Calculated properties

| formula | space group | system | theory | remark | result |
|---|---|---|---|---|---|
| TaNbNi₂B₂ | Amm2 | - | r²SCAN | - | colour CIELAB (L*) 78; colour CIELAB (a*) 0.00; colour CIELAB (b*) 2; colour CIELAB (C*) 2 |
| nickel-iridium-calcium metallic glass (61 at.% Ni, 34 at.% Ir and 5 at.% Ca) | - | - | r²SCAN | a learned potential made the glass | density 13.223 g/cm³; formation energy 0.129 eV/atom |
| ZnSi23 | Pm-3n | - | HSE06 | - | calculated least direct gap 1.18 eV; calculated band gap with spin-orbit coupling 1.14 eV |
| HfZr₄TiSi₄ | P4/m | - | r²SCAN | - | shear modulus 100 GPa; Young's modulus 243 GPa; Poisson ratio 0.21; density 6.44 g/cm³; hydrostatic bulk modulus 140 GPa; universal anisotropy index 0.25 |
| Ti2ReSi6 | C222 | - | r²SCAN | - | calculated band gap 0.0 eV |
| Cu4Cd2Ge2SeSTe6 | Cm | - | MACE-MPA-0 (machine-learned potential) | - | volume 28 Å³/atom |
| CdZn2In2O6 | R3m | +3% biaxial strain in the (11-20) plane | r²SCAN | - | lowest optical phonon at the zone centre (negative if imaginary) 43.73 cm⁻¹ |
| VMo3Se8 | P-6m2 | - | HSE06 | - | calculated band gap 0.2 eV |
| Mg₂Fe₇O₁₂ | C2/c | - | r²SCAN+U shifted to the HSE06 gap | - | calculated onset above band gap 0.16 eV; efficiency of an ideal solar cell 0.5 μm thick by direct absorption 21.2 % |
| Li₅CrBr₄Cl₄ | Cmmm | - | r²SCAN+U | - | nearest neighbours (Cr–Cl) 2.38 Å; nearest neighbours (Li–Cl) 2.50 Å; nearest neighbours (Cr–Br) 2.52 Å |
| CrGeF₄ | C2/c | - | r²SCAN | not the ground state | net magnetic moment 0.7 μB/atom |
| zinc gallium oxide (ZnGa₂O₄) | Imma | gallium–zinc anti-site defect pair, charge: 0 | r²SCAN | - | energy to exchange two nearby atoms -0.19 eV |